DFT results

compound  symmetry  method  result
SrAg3Ge2  C2/m  DFT-r2SCAN  unscreened Drude plasma frequency ħω_p 3.98 eV; lowest unscreened intraband plasma energy over electric-field directions 3.12 eV; lowest volume plasmon energy Ep 12.08 eV; LSPR quality factor −ε′/ε″ (λ = 633 nm) 0.15; solar absorptance of an opaque sample 43 %; luminous transmittance of a 10 nm thick film 39 %
Nb2Te3  P21/m  DFT-r2SCAN  unscreened Drude plasma frequency ħω_p 1.52 eV; lowest unscreened intraband plasma energy over electric-field directions 1.00 eV; lowest volume plasmon energy Ep 19.60 eV; solar absorptance of an opaque sample 57 %; luminous transmittance of a 10 nm thick film 32 %; width of the hyperbolic region 0.00 eV
S1 Sc4 Se2  Cmmm  DFT-r2SCAN  unscreened Drude plasma frequency ħω_p 2.66 eV; lowest unscreened intraband plasma energy over electric-field directions 2.10 eV; lowest volume plasmon energy Ep 12.24 eV; LSPR quality factor −ε′/ε″ (λ = 633 nm) 0.49; solar absorptance of an opaque sample 43 %; luminous transmittance of a 10 nm thick film 42 %
Mg4PtCu  I422  DFT-r2SCAN  unscreened Drude plasma frequency ħω_p 6.13 eV; lowest unscreened intraband plasma energy over electric-field directions 5.08 eV; lowest volume plasmon energy Ep 10.15 eV; LSPR quality factor −ε′/ε″ (λ = 633 nm) 1.2; solar absorptance of an opaque sample 23 %; luminous transmittance of a 10 nm thick film 29 %
Au2 Ni1 Zn1  Fm3̄m  DFT-r2SCAN  unscreened Drude plasma frequency ħω_p 7.43 eV; LSPR quality factor −ε′/ε″ (λ = 633 nm) 0.52; solar absorptance of an opaque sample 32 %; luminous transmittance of a 10 nm thick film 29 %; average imaginary part of the interband relative permittivity (800–2500 nm) 13
Ga2 Ni3 Y1  P6̄2m  DFT-r2SCAN  unscreened Drude plasma frequency ħω_p 3.19 eV; lowest unscreened intraband plasma energy over electric-field directions 3.00 eV; lowest volume plasmon energy Ep 14.47 eV; LSPR quality factor −ε′/ε″ (λ = 633 nm) 0.14; solar absorptance of an opaque sample 39 %; luminous transmittance of a 10 nm thick film 28 %
Ag1 Ga6  P4/mmm  DFT-r2SCAN  unscreened Drude plasma frequency ħω_p 8.46 eV; lowest unscreened intraband plasma energy over electric-field directions 7.57 eV; lowest volume plasmon energy Ep 13.57 eV; LSPR quality factor −ε′/ε″ (λ = 633 nm) 0.88; solar absorptance of an opaque sample 18 %; luminous transmittance of a 10 nm thick film 8 %
Ge2 Ir1 Pt1 Y1  P4/nmm  DFT-r2SCAN  unscreened Drude plasma frequency ħω_p 4.23 eV; lowest unscreened intraband plasma energy over electric-field directions 2.75 eV; lowest volume plasmon energy Ep 18.40 eV; LSPR quality factor −ε′/ε″ (λ = 633 nm) 0.12; solar absorptance of an opaque sample 46 %; luminous transmittance of a 10 nm thick film 32 %
La1 P2 Pd2  P4/nmm  DFT-r2SCAN  unscreened Drude plasma frequency ħω_p 3.85 eV; lowest unscreened intraband plasma energy over electric-field directions 2.65 eV; lowest volume plasmon energy Ep 16.27 eV; solar absorptance of an opaque sample 47 %; luminous transmittance of a 10 nm thick film 33 %; width of the hyperbolic region 0.00 eV
Mn1 Rh1 V2  P4/mmm  DFT-r2SCAN  unscreened Drude plasma frequency ħω_p 4.99 eV; lowest unscreened intraband plasma energy over electric-field directions 4.83 eV; lowest volume plasmon energy Ep 10.56 eV; LSPR quality factor −ε′/ε″ (λ = 633 nm) 0.05; solar absorptance of an opaque sample 38 %; luminous transmittance of a 10 nm thick film 20 %
Fr2Hg2F7  C2/m  DFT-r2SCAN  unscreened Drude plasma frequency ħω_p 1.74 eV; lowest unscreened intraband plasma energy over electric-field directions 0.17 eV; lowest volume plasmon energy Ep 1.86 eV; threshold photon energy ħω_ib for interband absorption 0.80 eV; transparency bandwidth above the plasmon resonance 2.58 eV; solar absorptance of an opaque sample 79 %
Cu3 Zr2  P4/nmm  DFT-r2SCAN  unscreened Drude plasma frequency ħω_p 3.32 eV; lowest unscreened intraband plasma energy over electric-field directions 2.15 eV; lowest volume plasmon energy Ep 14.21 eV; solar absorptance of an opaque sample 44 %; luminous transmittance of a 10 nm thick film 19 %; width of the hyperbolic region 0.00 eV
Y3CoAl3Ge2  P-62m  DFT-r2SCAN  unscreened Drude plasma frequency ħω_p 2.79 eV; lowest unscreened intraband plasma energy over electric-field directions 2.61 eV; lowest volume plasmon energy Ep 15.27 eV; solar absorptance of an opaque sample 51 %; luminous transmittance of a 10 nm thick film 19 %; width of the hyperbolic region 0.00 eV
F6 Y1 Zn1  Fm3̄m  DFT-r2SCAN  unscreened Drude plasma frequency ħω_p 1.90 eV; lowest volume plasmon energy Ep 1.55 eV; transparency bandwidth above the plasmon resonance 0.98 eV; solar absorptance of an opaque sample 69 %; luminous transmittance of a 10 nm thick film 98 %; average imaginary part of the interband relative permittivity (800–2500 nm) 0.65
B1 Ho1 Ni4  P6/mmm  DFT-r2SCAN  unscreened Drude plasma frequency ħω_p 3.72 eV; lowest unscreened intraband plasma energy over electric-field directions 2.92 eV; lowest volume plasmon energy Ep 14.89 eV; LSPR quality factor −ε′/ε″ (λ = 633 nm) 0.21; solar absorptance of an opaque sample 37 %; luminous transmittance of a 10 nm thick film 20 %
Hf1 Ru1 Si2  Immm  DFT-r2SCAN  unscreened Drude plasma frequency ħω_p 2.37 eV; lowest unscreened intraband plasma energy over electric-field directions 1.79 eV; lowest volume plasmon energy Ep 20.44 eV; solar absorptance of an opaque sample 48 %; luminous transmittance of a 10 nm thick film 30 %; width of the hyperbolic region 0.00 eV
Au1 Sn4 Zn2  R3̄m  DFT-r2SCAN  unscreened Drude plasma frequency ħω_p 5.45 eV; lowest unscreened intraband plasma energy over electric-field directions 4.93 eV; lowest volume plasmon energy Ep 13.04 eV; LSPR quality factor −ε′/ε″ (λ = 633 nm) 1.1; solar absorptance of an opaque sample 21 %; luminous transmittance of a 10 nm thick film 17 %
Al2 Au2 Mg1 Sc1  P3̄m1  DFT-r2SCAN  unscreened Drude plasma frequency ħω_p 5.58 eV; lowest unscreened intraband plasma energy over electric-field directions 4.99 eV; lowest volume plasmon energy Ep 13.34 eV; LSPR quality factor −ε′/ε″ (λ = 633 nm) 0.20; solar absorptance of an opaque sample 40 %; luminous transmittance of a 10 nm thick film 32 %
Pd2GeSi  Pmn21  DFT-r2SCAN  unscreened Drude plasma frequency ħω_p 5.17 eV; lowest unscreened intraband plasma energy over electric-field directions 4.74 eV; lowest volume plasmon energy Ep 18.19 eV; solar absorptance of an opaque sample 43 %; luminous transmittance of a 10 nm thick film 23 %; width of the hyperbolic region 0.00 eV
Al1 Mg4 Y5  P4/mmm  DFT-r2SCAN  unscreened Drude plasma frequency ħω_p 2.77 eV; lowest unscreened intraband plasma energy over electric-field directions 2.37 eV; lowest volume plasmon energy Ep 11.91 eV; LSPR quality factor −ε′/ε″ (λ = 633 nm) 0.12; solar absorptance of an opaque sample 44 %; luminous transmittance of a 10 nm thick film 27 %
Rh3PtSn2  Pmc21  DFT-r2SCAN  unscreened Drude plasma frequency ħω_p 2.81 eV; lowest unscreened intraband plasma energy over electric-field directions 2.45 eV; lowest volume plasmon energy Ep 19.68 eV; LSPR quality factor −ε′/ε″ (λ = 633 nm) 0.14; solar absorptance of an opaque sample 41 %; luminous transmittance of a 10 nm thick film 24 %
Ag3 Ba1 Cd2  P6/mmm  DFT-r2SCAN  unscreened Drude plasma frequency ħω_p 5.31 eV; lowest unscreened intraband plasma energy over electric-field directions 4.26 eV; lowest volume plasmon energy Ep 7.91 eV; LSPR quality factor −ε′/ε″ (λ = 633 nm) 1.3; solar absorptance of an opaque sample 27 %; luminous transmittance of a 10 nm thick film 40 %
Cu2 Sn3  R3̄c  DFT-r2SCAN  unscreened Drude plasma frequency ħω_p 5.99 eV; lowest unscreened intraband plasma energy over electric-field directions 5.91 eV; lowest volume plasmon energy Ep 14.06 eV; LSPR quality factor −ε′/ε″ (λ = 633 nm) 1.4; solar absorptance of an opaque sample 19 %; luminous transmittance of a 10 nm thick film 15 %
Ge1 Te2 Y3  C2/m  r2SCAN+rVV10  unscreened Drude plasma frequency ħω_p 3.67 eV; lowest unscreened intraband plasma energy over electric-field directions 3.34 eV; lowest volume plasmon energy Ep 1.11 eV; transparency bandwidth above the plasmon resonance 0.22 eV; solar absorptance of an opaque sample 63 %; luminous transmittance of a 10 nm thick film 43 %